First-principles data

With HSE06 + spin-orbit coupling, we obtain for holes in Na3SbO4 (space group P2/c) (remark: The holes are so heavy that they may hop rather than move in bands, which the calculation assumes) a Seebeck coefficient S at T = 600 K and doping concentration 1e+18 cm⁻³ of 846 uV/K, a Seebeck coefficient S at T = 600 K and doping concentration 1e+19 cm⁻³ of 648 uV/K, a Seebeck coefficient S at T = 600 K and doping concentration 1e+20 cm⁻³ of 450 uV/K and a Seebeck coefficient S at T = 600 K and doping concentration 1e+21 cm⁻³ of 249 uV/K. With HSE06 + spin-orbit coupling, we obtain for electrons in the conduction band of Sr3Ga3SbSi2O14 (space group P321) a Seebeck coefficient S at T = 600 K and doping concentration 1e+18 cm⁻³ of -476 uV/K, a Seebeck coefficient S at T = 600 K and doping concentration 1e+19 cm⁻³ of -282 uV/K and a Seebeck coefficient S at T = 600 K and doping concentration 1e+20 cm⁻³ of -112 uV/K. With r2SCAN + spin-orbit coupling, we obtain for holes in cubic ZrO2 (space group Fm-3m) a Seebeck coefficient S at T = 600 K and doping concentration 1e+18 cm⁻³ of 722 uV/K, a Seebeck coefficient S at T = 600 K and doping concentration 1e+19 cm⁻³ of 524 uV/K, a Seebeck coefficient S at T = 600 K and doping concentration 1e+20 cm⁻³ of 328 uV/K and a Seebeck coefficient S at T = 600 K and doping concentration 1e+21 cm⁻³ of 150 uV/K. Calculations on holes in pseudowollastonite-type BaGeO3 with HSE06 + spin-orbit coupling (remark: The holes are so heavy that they may hop rather than move in bands, which the calculation assumes) yield a Seebeck coefficient S at T = 600 K and doping concentration 1e+18 cm⁻³ of 810 uV/K, a Seebeck coefficient S at T = 600 K and doping concentration 1e+19 cm⁻³ of 612 uV/K, a Seebeck coefficient S at T = 600 K and doping concentration 1e+20 cm⁻³ of 413 uV/K and a Seebeck coefficient S at T = 600 K and doping concentration 1e+21 cm⁻³ of 216 uV/K. Calculations on holes in CeHf7O16 (space group P-1) with HSE06 yield a Seebeck coefficient S at T = 600 K and doping concentration 1e+18 cm⁻³ of 721 uV/K, a Seebeck coefficient S at T = 600 K and doping concentration 1e+19 cm⁻³ of 523 uV/K, a Seebeck coefficient S at T = 600 K and doping concentration 1e+20 cm⁻³ of 323 uV/K and a Seebeck coefficient S at T = 600 K and doping concentration 1e+21 cm⁻³ of 116 uV/K. With HSE06 + spin-orbit coupling, we obtain for holes in La2Ti4O11 (space group C2/c) a Seebeck coefficient S at T = 600 K and doping concentration 1e+18 cm⁻³ of 790 uV/K, a Seebeck coefficient S at T = 600 K and doping concentration 1e+19 cm⁻³ of 591 uV/K, a Seebeck coefficient S at T = 600 K and doping concentration 1e+20 cm⁻³ of 393 uV/K and a Seebeck coefficient S at T = 600 K and doping concentration 1e+21 cm⁻³ of 196 uV/K. With HSE06 + spin-orbit coupling, we obtain for holes in SrP2O6 (space group P21/c) (remark: The holes are so heavy that they may hop rather than move in bands, which the calculation assumes) a Seebeck coefficient S at T = 600 K and doping concentration 1e+18 cm⁻³ of 802 uV/K, a Seebeck coefficient S at T = 600 K and doping concentration 1e+19 cm⁻³ of 604 uV/K, a Seebeck coefficient S at T = 600 K and doping concentration 1e+20 cm⁻³ of 405 uV/K and a Seebeck coefficient S at T = 600 K and doping concentration 1e+21 cm⁻³ of 207 uV/K. Calculations on holes in Ca6Ge2O (space group Fm-3m) with r2SCAN + spin-orbit coupling (remark: The undoped crystal's own electrons and holes change the coefficient by 10 μV/K or more up to 10¹⁹ per cm³ at 600 K and up to 10²⁰ at 900 K, and the second set's often at heavier doping and lower temperature too. Those values, of which some even have their sign reversed, hang on the gap, and on giving electrons and holes the same relaxation time. r2SCAN usually makes a gap too narrow. HSE06 gives these bands a gap of 0.79 eV) yield a Seebeck coefficient S at T = 600 K and doping concentration 1e+18 cm⁻³ of -256 uV/K, a Seebeck coefficient S at T = 600 K and doping concentration 1e+19 cm⁻³ of 485 uV/K, a Seebeck coefficient S at T = 600 K and doping concentration 1e+20 cm⁻³ of 383 uV/K and a Seebeck coefficient S at T = 600 K and doping concentration 1e+21 cm⁻³ of 189 uV/K. Calculations on holes in SrMg2CrN4 (space group Pmn21) with r2SCAN + spin-orbit coupling yield a Seebeck coefficient S at T = 600 K and doping concentration 1e+18 cm⁻³ of 749 uV/K, a Seebeck coefficient S at T = 600 K and doping concentration 1e+19 cm⁻³ of 551 uV/K, a Seebeck coefficient S at T = 600 K and doping concentration 1e+20 cm⁻³ of 357 uV/K and a Seebeck coefficient S at T = 600 K and doping concentration 1e+21 cm⁻³ of 185 uV/K. Calculations on holes in HoPtSb (space group F-43m) with HSE06 yield a Seebeck coefficient S at T = 600 K and doping concentration 1e+18 cm⁻³ of 531 uV/K, a Seebeck coefficient S at T = 600 K and doping concentration 1e+19 cm⁻³ of 335 uV/K, a Seebeck coefficient S at T = 600 K and doping concentration 1e+20 cm⁻³ of 154 uV/K and a Seebeck coefficient S at T = 600 K and doping concentration 1e+21 cm⁻³ of 46 uV/K. With HSE06 + spin-orbit coupling, we obtain for holes in BaNb2V2O11 (space group R-3m) a Seebeck coefficient S at T = 600 K and doping concentration 1e+18 cm⁻³ of 722 uV/K, a Seebeck coefficient S at T = 600 K and doping concentration 1e+19 cm⁻³ of 524 uV/K, a Seebeck coefficient S at T = 600 K and doping concentration 1e+20 cm⁻³ of 330 uV/K and a Seebeck coefficient S at T = 600 K and doping concentration 1e+21 cm⁻³ of 169 uV/K. Calculations on holes in ZnIn2Te4 (space group P-42m) with r2SCAN + spin-orbit coupling (remark: The undoped crystal's own electrons and holes change the coefficient by 10 μV/K or more up to 10¹⁸ per cm³ at 900 K, and the second set's often at heavier doping and lower temperature too. Those values hang on the gap, and on giving electrons and holes the same relaxation time. r2SCAN usually makes a gap too narrow. HSE06 gives these bands a gap of 1.23 eV) yield a Seebeck coefficient S at T = 600 K and doping concentration 1e+18 cm⁻³ of 546 uV/K, a Seebeck coefficient S at T = 600 K and doping concentration 1e+19 cm⁻³ of 355 uV/K, a Seebeck coefficient S at T = 600 K and doping concentration 1e+20 cm⁻³ of 197 uV/K and a Seebeck coefficient S at T = 600 K and doping concentration 1e+21 cm⁻³ of 83 uV/K. Calculations on electrons in the conduction band of CuPt-ordered Ga0.5Al0.5As with r2SCAN + spin-orbit coupling yield a Seebeck coefficient S at T = 600 K and doping concentration 1e+18 cm⁻³ of -311 uV/K, a Seebeck coefficient S at T = 600 K and doping concentration 1e+19 cm⁻³ of -160 uV/K and a Seebeck coefficient S at T = 600 K and doping concentration 1e+20 cm⁻³ of -134 uV/K. With HSE06 + spin-orbit coupling, we obtain for electrons in the conduction band of MgSc2HfN4 (space group P2/m) a Seebeck coefficient S at T = 600 K and doping concentration 1e+18 cm⁻³ of -477 uV/K, a Seebeck coefficient S at T = 600 K and doping concentration 1e+19 cm⁻³ of -284 uV/K and a Seebeck coefficient S at T = 600 K and doping concentration 1e+20 cm⁻³ of -117 uV/K. Calculations on electrons in the conduction band of KErS2 (space group R-3m) with r2SCAN + spin-orbit coupling yield a Seebeck coefficient S at T = 600 K and doping concentration 1e+18 cm⁻³ of -626 uV/K, a Seebeck coefficient S at T = 600 K and doping concentration 1e+19 cm⁻³ of -428 uV/K, a Seebeck coefficient S at T = 600 K and doping concentration 1e+20 cm⁻³ of -236 uV/K and a Seebeck coefficient S at T = 600 K and doping concentration 1e+21 cm⁻³ of -83 uV/K. With r2SCAN + spin-orbit coupling, we obtain for electrons in the conduction band of CaHfSiO5 (space group C2/c) a Seebeck coefficient S at T = 600 K and doping concentration 1e+18 cm⁻³ of -597 uV/K, a Seebeck coefficient S at T = 600 K and doping concentration 1e+19 cm⁻³ of -400 uV/K, a Seebeck coefficient S at T = 600 K and doping concentration 1e+20 cm⁻³ of -216 uV/K and a Seebeck coefficient S at T = 600 K and doping concentration 1e+21 cm⁻³ of -86 uV/K. With HSE06 + spin-orbit coupling, we obtain for holes in La3Ga3Al2SnO14 (space group P321) a Seebeck coefficient S at T = 600 K and doping concentration 1e+18 cm⁻³ of 794 uV/K, a Seebeck coefficient S at T = 600 K and doping concentration 1e+19 cm⁻³ of 596 uV/K, a Seebeck coefficient S at T = 600 K and doping concentration 1e+20 cm⁻³ of 398 uV/K and a Seebeck coefficient S at T = 600 K and doping concentration 1e+21 cm⁻³ of 202 uV/K. Calculations on electrons in the conduction band of HfSiTe (space group P4/nmm) with HSE06 + spin-orbit coupling yield a Seebeck coefficient S at T = 600 K and doping concentration 1e+18 cm⁻³ of -4 uV/K and a Seebeck coefficient S at T = 600 K and doping concentration 1e+20 cm⁻³ of -3 uV/K. With HSE06 + spin-orbit coupling, we obtain for holes in ordered AgSn0.5Si0.5S2 (space group Pmn21) a Seebeck coefficient S at T = 600 K and doping concentration 1e+18 cm⁻³ of 667 uV/K, a Seebeck coefficient S at T = 600 K and doping concentration 1e+19 cm⁻³ of 468 uV/K, a Seebeck coefficient S at T = 600 K and doping concentration 1e+20 cm⁻³ of 272 uV/K and a Seebeck coefficient S at T = 600 K and doping concentration 1e+21 cm⁻³ of 93 uV/K. Calculations on electrons in Ca2V2O7 (space group C2/m) with r2SCAN + spin-orbit coupling yield a Seebeck coefficient S at T = 600 K and doping concentration 1e+18 cm⁻³ of -803 uV/K, a Seebeck coefficient S at T = 600 K and doping concentration 1e+19 cm⁻³ of -605 uV/K, a Seebeck coefficient S at T = 600 K and doping concentration 1e+20 cm⁻³ of -407 uV/K and a Seebeck coefficient S at T = 600 K and doping concentration 1e+21 cm⁻³ of -214 uV/K. Calculations on electrons in the conduction band of SrCu4As2 (space group R-3m) with r2SCAN + spin-orbit coupling (remark: The undoped crystal's own electrons and holes change the coefficient by 10 μV/K or more up to 10²¹ per cm³ at 300 K, up to 10²¹ at 600 K and up to 10²¹ at 900 K, and the second set's often at heavier doping and lower temperature too. Those values hang on the overlap, and on giving electrons and holes the same relaxation time. r2SCAN can close a real gap. HSE06 gives these bands no gap) yield a Seebeck coefficient S at T = 600 K and doping concentration 1e+18 cm⁻³ of -19 uV/K, a Seebeck coefficient S at T = 600 K and doping concentration 1e+19 cm⁻³ of -19 uV/K, a Seebeck coefficient S at T = 600 K and doping concentration 1e+20 cm⁻³ of -19 uV/K and a Seebeck coefficient S at T = 600 K and doping concentration 1e+21 cm⁻³ of -17 uV/K. With HSE06 + spin-orbit coupling, we obtain for electrons in ZrOS (space group P213) a Seebeck coefficient S at T = 600 K and doping concentration 1e+18 cm⁻³ of -734 uV/K, a Seebeck coefficient S at T = 600 K and doping concentration 1e+19 cm⁻³ of -536 uV/K, a Seebeck coefficient S at T = 600 K and doping concentration 1e+20 cm⁻³ of -339 uV/K and a Seebeck coefficient S at T = 600 K and doping concentration 1e+21 cm⁻³ of -149 uV/K. Calculations on holes in Bi2SeS2 (space group R-3m) with r2SCAN + spin-orbit coupling (remark: The undoped crystal's own electrons and holes change the coefficient by 10 μV/K or more up to 10¹⁹ per cm³ at 600 K and up to 10²⁰ at 900 K, and the second set's often at heavier doping and lower temperature too. Those values, of which some even have their sign reversed, hang on the gap, and on giving electrons and holes the same relaxation time. r2SCAN usually makes a gap too narrow. HSE06 gives these bands a gap of 0.62 eV) yield a Seebeck coefficient S at T = 600 K and doping concentration 1e+19 cm⁻³ of 483 uV/K, a Seebeck coefficient S at T = 600 K and doping concentration 1e+20 cm⁻³ of 320 uV/K and a Seebeck coefficient S at T = 600 K and doping concentration 1e+21 cm⁻³ of 144 uV/K. Calculations on electrons in the conduction band of Sr3ScRhO6 (space group R-3c) with r2SCAN + spin-orbit coupling (remark: The electrons are so heavy that they may hop rather than move in bands, which the calculation assumes) yield a Seebeck coefficient S at T = 600 K and doping concentration 1e+18 cm⁻³ of -851 uV/K, a Seebeck coefficient S at T = 600 K and doping concentration 1e+19 cm⁻³ of -653 uV/K, a Seebeck coefficient S at T = 600 K and doping concentration 1e+20 cm⁻³ of -455 uV/K and a Seebeck coefficient S at T = 600 K and doping concentration 1e+21 cm⁻³ of -258 uV/K.